Computed values

Stillinger-Weber (force field) predicts that Cd5HgZn2Se8 (P3m1) has a cell volume V of 422.0 Å³ and a number of formula units Z of 1.
PET-OMAD-S (machine-learned potential) predicts that BaPtGa3 (I4mm) has a unit cell volume (Z = 2) of 213.6 Å³.
DFT-r2SCAN predicts that MnSnVSe3 (Cmcm) has a volume of the conventional unit cell (Z = 4) of 554.9 Å³.
DFT-PBEsol gives CaNi2P2 (I4/mmm) a cell volume of 138.1 Å³, a number of formula units Z of 2 and a volume per atom of 13.81 Å³.
PET-OMat-S (machine-learned potential) gives tetragonal LaVO4 (I41/amd) a cell volume V of 374.5 Å³, a number of atoms in the cell of 24 and a volume per atom of 15.61 Å³.
rVV10 predicts that AgAsCO (P21/m) has a unit-cell volume of 170.0 Å³ and a number of atoms in the cell of 8.
MACE-MPA-0 (machine-learned potential) gives GaAl2B2As5 (R3m) a cell volume (hexagonal axes, 30 atoms) of 595.9 Å³.
SevenNet-0 (machine-learned potential) predicts that W2Ru7Co (P3m1) has a conventional cell volume of 143.6 Å³ and a number of formula units Z of 1.
DFT-r2SCAN gives Zn4Hg3Se3Te4 (R3m) a cell volume (hexagonal axes, 42 atoms) of 1213 Å³.
DFT-PBEsol gives A15 V3Pt (Pm-3n) a volume of the unit cell (Z = 2) of 107.4 Å³.
HSE06+D3 predicts that BaSeSO6 (R3) has a volume of the conventional unit cell (hexagonal axes, Z = 3) of 615.2 Å³.
GFN1-xTB (tight binding) gives NbW3S7Se (Pm) a conventional cell volume of 204.3 Å³, a number of atoms in the cell of 12 and a volume per atom of 17.03 Å³.
DFT-HSE06 predicts that Ti2Nb3Co5 (P4/mmm) has a unit cell volume (Z = 1) of 132.3 Å³.
DFT-HSE06 gives K4AuCuP2 (C2/m) a unit cell volume of 438.4 Å³, a number of atoms in the cell of 16 and a volume per atom of 27.40 Å³.
DFT-PBEsol gives Fe4CoNi3B4 (Amm2) a unit cell volume (24 atoms) of 205.4 Å³ and a volume per atom of 8.560 Å³.
DFT-PBE predicts that delafossite copper scandium oxide (R-3m) has a cell volume V (hexagonal axes, 12 atoms) of 156.2 Å³ and a volume per atom of 13.02 Å³.
DFT-r2SCAN gives URuB (Pnma) a cell volume (12 atoms) of 176.0 Å³ and a volume per atom of 14.67 Å³.
AM05 gives Lu5In3 (P63/mcm) a volume of the conventional unit cell of 418.2 Å³ and a number of atoms in the cell of 16.
DFT-r2SCAN gives ScRuRhGe (F-43m) a unit cell volume (16 atoms) of 233.8 Å³ and a volume per atom of 14.61 Å³.
DFT-r2SCAN gives NaAg(CO3)2 (R-3) a cell volume V (hexagonal axes, Z = 3) of 337.8 Å³ and a volume per atom of 11.26 Å³.
DFT-PBEsol predicts that LaY3Co2In2 (Cm) has a unit-cell volume of 376.5 Å³ and a number of atoms in the cell of 16.
DFT-r2SCAN predicts that RaZrO3 (Pm-3m) has a unit cell volume (Z = 1) of 76.50 Å³.
PET-OMAD-S (machine-learned potential) gives YGe2 (P6/mmm) a unit-cell volume of 62.71 Å³ and a number of formula units Z of 1.
BLYP predicts that RbCsZnO2 (I4mm) has a unit cell volume (10 atoms) of 279.3 Å³ and a volume per atom of 27.93 Å³.